Computed values

GFN1-xTB (tight binding) predicts that Ni1 Si2 (#225) (+2.25% (110) biaxial strain, out-of-plane dimension fixed) has a frequency of the lowest Γ-point optical mode (negative values denote imaginary frequencies) of 132.2 cm^-1.

HSE06 hybrid DFT gives Cu1 Ge1 In2 Sr1 (#107) a volume per atom of 23 Å³/atom.

HSEsol predicts that Ru2 Ta1 Ti2 V2 Zr1 (#115) has a total magnetic moment per atom of 0.0 μ_B/atom.

r2SCAN meta-GGA predicts that Cu1 Ni1 O2 (#47) has a total magnetic moment per atom of 0.2 μ_B/atom.

r2SCAN+rVV10 gives As1 Ge3 Te6 (#11) a N_4s(E$_{F}$) of Ge in states/(eV·Ge atom) of 0.13, a N_4p(E$_{F}$) of Ge in states/(eV·Ge atom) of 0.087, a N_4s(E$_{F}$) of As in states/(eV·As atom) of 0.016, a N_4p(E$_{F}$) of As in states/(eV·As atom) of 0.11, a N_5s(E$_{F}$) of Te in states/(eV·Te atom) of 0.012 and a N_5p(E$_{F}$) of Te in states/(eV·Te atom) of 0.32.

r2SCAN+rVV10 with HSE06 band edges predicts that Te vacancy in HgCd2Te3 (Cmc21) (site 4a at 0 0.17 0.37, in the growth that favours it most) has an energy of formation for net charge +2 with the electron chemical potential at the VBM of 0.81 eV, an energy of formation for net charge 0 with the electron chemical potential at the VBM of 1.47 eV, an energy of formation for net charge -1 with the electron chemical potential at the VBM of 2.83 eV and an energy of formation for net charge -2 with the electron chemical potential at the VBM of 3.41 eV.

r2SCAN meta-GGA predicts that Ga4 La1 Pd6 (#187) has a N_5d(E$_{F}$) of La in states/(eV·La atom) of 0.82, a N_4f(E$_{F}$) of La in states/(eV·La atom) of 0.082, a N_4d(E$_{F}$) of Pd in states/(eV·Pd atom) of 0.26, a N_4s(E$_{F}$) of Ga in states/(eV·Ga atom) of 0.071 and a N_4p(E$_{F}$) of Ga in states/(eV·Ga atom) of 0.45.

r2SCAN+rVV10 gives a Sn atom occupying an Al lattice site (6-fold site) in Al2 Ca1 O6 Si1 (#9) (1 of 8 replaced) a total magnetic moment per cell of 1 Bohr magnetons and a highest spin magnetic moment among all atomic sites of 0.217 Bohr magnetons.

r2SCAN meta-GGA predicts that O5 Sr1 Ti2 (#63) has a root-mean-square displacement of Sr along one axis at 298 K of 0.106 angstrom, a root-mean-square displacement of Ti along one axis at 298 K of 0.077 angstrom and a root-mean-square displacement of O along one axis at 298 K of 0.089 angstrom.

r2SCAN meta-GGA predicts that the 119Sn Mössbauer spectrum of Sn1 Ti3 (#63) has an isomer shift (IS) at the Sn site relative to CaSnO$_{3}$ or SnO$_{2}$ of 1.50 mm/s, an electric quadrupole splitting at the tin nucleus of -0.22 mm/s, a tin electric field gradient (V$_{zz}$) of 2.34 ×10²¹ V/m² and a (V$_{xx}$ − V$_{yy}$)/V$_{zz}$ at the Sn site of 0.97.

PET-OMat-S (machine-learned potential) predicts that Sc2TaFe (Imm2) has a frequency of the lowest Γ-point optical mode (negative values denote imaginary frequencies) of 107.7 cm^-1.

r2SCAN+rVV10 gives Be2 Cl3 I1 (#8) a convex hull distance ΔE$_{hull}$ of 30 meV atom⁻¹, a cohesive energy E$_{c}$ of 3.61 eV/atom, a calculated density of 2.68 g/cc and a formation energy with SOC of -1.408 eV/atom.

HSE06 hybrid DFT gives In substituting for Si at the Ti$_{5}$Si$_{3}$(0001)/Si(111) interface (impurity sheet density 1.95×10¹⁴ cm⁻²) (remark: another sort of site lies lower; the contact is strongly strained; an idealized interface; the same calculation in r2SCAN failed its lab check) a solute segregation energy ΔE$_{seg}$ referenced to a bulk-like site in Si of -1.77 eV, an E$_{seg}$ (relative to bulk Ti$_{5}$Si$_{3}$) of -1.93 eV and a solute partitioning energy from silicon into Ti$_{5}$Si$_{3}$ of 0.16 eV.

r2SCAN meta-GGA predicts that O6 Sb1 Ti1 Y1 (#163) has a heat of formation of -2.8 eV/atom.

r2SCAN meta-GGA gives Hf5 Sc1 Si4 (#83) an elastic constant C$_{11}$ of 292 GPa, an elastic constant C$_{12}$ of 57.9 GPa, an elastic constant C$_{13}$ of 90.4 GPa, an elastic constant C$_{33}$ of 209 GPa, an elastic constant C$_{44}$ of 120 GPa and an elastic constant C$_{66}$ of 90.7 GPa.

r2SCAN meta-GGA predicts that B3 Mn1 Nb1 (#63) (remark: metallic, and in good metals electrons carry most of the heat) has a Pugh ratio (K/G) of 1.19, a speed of longitudinal sound waves of 9.04 km/s, a speed of sound (transverse waves) of 5.69 km/s, a mean sound speed of 6.26 km/s, a Debye temperature (Θ$_{D}$) of 897 K and an amorphous limit of the lattice thermal conductivity of 2.6 W/(m·K).